| Compound | Symmetry | System | Theory | Remark | Result | experiment |
|---|---|---|---|---|---|---|
| Zn₂MgSe₃ | Cc, #9 | fluorine dopant on a selenium site, 4a site at x = 0.37, y = 0.41, z = 0.12, growth conditions giving the lowest defect formation energy | r2SCAN with HSE06 band edges | - | formation energy (charge +1, Fermi level at VBM) -0.24 eV; formation energy (charge 0, Fermi level at VBM) 2.42 eV; formation energy (charge -1, Fermi level at VBM) 4.13 eV | - |
| TaRhSr₂O₆ | I4/m, #87 | titanium dopant on a tantalum site, growth conditions giving the lowest defect formation energy | r2SCAN with HSE06 band edges | further charges may be stable | formation energy (charge 0, Fermi level at VBM) 0.58 eV; formation energy (charge -1, Fermi level at VBM) 1.02 eV | - |
| HfY₂S₅ | Pnma, #62 | - | DFT (r2SCAN) | - | specific heat capacity at constant volume c_V (T = 298 K) 0.352 J/g·K | - |
| Mo₆TlSe₈ | R-3, #148 | - | DFT (r2SCAN) | - | theoretical energy gap including spin-orbit interaction 0.00 eV | band gap = 0 eV (Chevrel, PbMo6S8 type, a metal, no gap) |
| Sn₂Ca₃O₇ | Cmc2₁, #36 | - | DFT (r2SCAN) | - | high-frequency dielectric constant ε_∞ 3.74; ε_ion 9.76; refractive index n 1.93; optical anisotropy Δn 0.017; normal-incidence reflectance below the band gap 0.101; electronic polarisability 17.8 Å³ per formula unit | - |
| Ga₂Ca₅As₆ | Pbam, #55 | germanium dopant on an arsenic site, Wyckoff position 4h (0.02, 0.41, 0.5), at the chemical potential limit most favourable to the defect | r2SCAN with HSE06 band edges | further charges may be stable | formation energy (charge +1, Fermi level at VBM) 0.48 eV; formation energy (charge 0, Fermi level at VBM) 0.47 eV; formation energy (charge -1, Fermi level at VBM) 0.93 eV | - |
| V2Ru3Pt | I41/amd | - | DFT (r2SCAN) | - | minimum Ru–Pt interatomic distance 2.65 Å; minimum V–Ru interatomic distance 2.65 Å | - |
| CaMnOS | Cmc21 | - | DFT (r2SCAN) | - | second-order elastic constant C11 126 GPa; second-order elastic constant C12 61.8 GPa; second-order elastic constant C13 36.2 GPa; second-order elastic constant C22 118 GPa; second-order elastic constant C23 45.5 GPa; second-order elastic constant C33 128 GPa | - |
| Rb3Nb3O6(BO3)2 | P31m | - | DFT (r2SCAN) | - | average net Bader charge per Rb atom 0.87 e; average net Bader charge per Nb atom 2.90 e; average net Bader charge per B atom 2.41 e; average net Bader charge per O atom -1.34 e | - |
| AlRu₃Ti₂ | P4/mmm, #123 | - | DFT (r2SCAN) | - | σ_abs/V for a small spherical nanoparticle in water at λ = 400–700 nm 6.6 μm²/μm³; σ_abs/V for a small spherical nanoparticle in water at λ = 700–1350 nm 4.6 μm²/μm³ | - |
| SrCuTeF | P4/nmm | -1.2% uniaxial strain along [100] | DFT (PBEsol) | - | strain energy per atom 0.789 meV atom⁻¹; axial stress under uniaxial loading (tensile positive) -1.056 GPa | - |
| Al₂Ga₃InP₆ | Pmm2, #25 | - | WC | - | theoretical E_g 1.32 eV | - |
| K₂MoO₉P₂ | C2/c, #15 | 300 K | DFT (r2SCAN) | - | a-axis lattice thermal conductivity 0.63 W/m-K; κ_L along b 0.59 W/m-K; κ_L,c 1.2 W/m-K | - |
| AlRu₂Sc₃(101) surface | P4/mmm, #123 | 12.3 Å slab | DFT (PBEsol) | - | surface energy per unit area 2.15 J/m² | - |
| ordered Sn₀.₅Si₁.₅O₃ | R3, #146 | fixed SnGe₃O₆ cell | SCAN | - | hole effective mass (harmonic mean over directions) 0.626 m_0 | - |
| Cu₈Sc₃La | P3m1, #156 | - | DFT (r2SCAN) | - | bandwidth of hyperbolic dispersion 0.00 eV; average interband ε₂ between 800 and 2500 nm 44 | - |
| Cs₂N₃Br | P4/mbm, #127 | - | r2SCAN+rVV10 | - | Br quadrupolar coupling constant C_Q (absolute value) 4.44 MHz; highest NQR transition frequency for Br 2.23 MHz | - |
| MgSiAsP | P-4, #81 | 2/2 SL | hybrid DFT (HSE06) | - | theoretical E_g 1.90 eV | - |
| Co₂BaAs₂ | I4/mmm, #139 | - | DFT (PBEsol) | - | atomic volume 18.7 Å^3/atom | - |
| K2CdSnS4 | I-42m | (001) surface, 6.7 Å film | hybrid DFT (HSE06) | - | theoretical direct band gap 1.593 eV | - |
| FrRb(O2)2 | C2/m | - | DFT (r2SCAN) | - | depth of the other spin channel's band edge below the valence band maximum 0.56 eV; energy of the other spin channel's band edge above the conduction band minimum 3.10 eV | - |
| PtSe | R-3m, #166 | - | DFT (r2SCAN) | - | enthalpy of formation -0.33 eV/atom | - |
| WAl₂O₆ | P4₂/mnm, #136 | temperature: 300, mass of: W, mass: 27.0 | Boltzmann equation in r2SCAN, with W's mass set to 27 | - | relative coherence contribution to the lattice thermal conductivity at 300 K (BTE, r2SCAN, one element's mass changed) 4.50 %; four-phonon scattering fraction for heat-carrying modes at 300 K from the Boltzmann transport equation with r2SCAN and an altered atomic mass for one element 4.0 %; Λ_50 at 300 K (phonon BTE, r2SCAN, mass of one element changed) 30.8 nm; lattice thermal conductivity along the a axis at 300 K from the Boltzmann transport equation in r2SCAN with the atomic mass of one element changed 20.63 W/m-K; b-axis lattice thermal conductivity at 300 K (BTE, r2SCAN) with the atomic mass of one element changed 20.63 W/m-K; phonon thermal conductivity in the c direction at 300 K from the BTE with r2SCAN force constants and one element assigned a different mass 21.93 W/m-K | - |
| ordered Cd₀.₆Zn₀.₄S₀.₆Te₀.₄(100) surface | I-4m2, #119 | 4.2 Å slab | DFT (PBEsol) | - | VBM depth below vacuum 5.12 eV | - |
| Ca₃Ge₃Mo₂O₁₂ | Ia-3d, #230 | - | r2SCAN+U | - | Ge quadrupolar coupling constant C_Q (absolute value) 19.8 MHz; highest NQR transition frequency for Ge 3.30 MHz; electric field gradient V_zz at Mo 1.01 ×10²¹ V/m²; molybdenum electric field gradient (EFG) asymmetry parameter 0.00; Mo quadrupolar coupling constant C_Q (absolute value) 0.538 MHz; highest NQR transition frequency for Mo 0.161 MHz | - |
| ordered HgTe₀.₅S₀.₅ | I-42d, #122 | - | r2SCAN+rVV10 | - | R at λ = 450 nm 32 %; R at λ = 550 nm 36 %; R at λ = 633 nm 35 %; R at λ = 650 nm 35 % | - |
| SnTi₂O₆ | P-31m, #162 | iron dopant on a tin site, growth conditions giving the lowest defect formation energy | r2SCAN with HSE06 band edges | further charges may be stable | formation energy (charge -2, Fermi level at VBM) 5.63 eV | - |
| InGa2As3 | Cc | Co on Ga's site | r2SCAN+rVV10, against HSE06's band edges | - | acceptor transition level relative to the valence band maximum 0.16 eV; deepest defect level measured from the nearest band edge 0.16 eV | - |
| TlCa₇Li₂N₂ | Cmmm, #65 | - | DFT (r2SCAN) | - | L* 60; CIELAB a* -2; yellowness (b*) 6; C* 6 | - |
| Pd₂Au₃ | Immm, #71 | - | hybrid DFT (HSE06) | - | frequency of the lowest Γ-point optical mode (negative values denote imaginary frequencies) 59.62 cm^-1 | - |
| PTeO₅ | Pnma, #62 | - | DFT (r2SCAN) | - | electron occupation of the 3p subshell per phosphorus atom 1.0; centre of gravity of the occupied P 3p states with respect to the Fermi energy -7.04 eV; electron occupation of the 5s subshell per tellurium atom 1.2; centre of gravity of the occupied Te 5s states with respect to the Fermi energy -9.62 eV; electron occupation of the 5p subshell per tellurium atom 1.4; centre of gravity of the occupied Te 5p states with respect to the Fermi energy -8.10 eV | - |
| Co3Ni2AgIn2 | R3m | - | PET-OMat-S (machine-learned potential) | - | enthalpy of formation 0.23 eV/atom | - |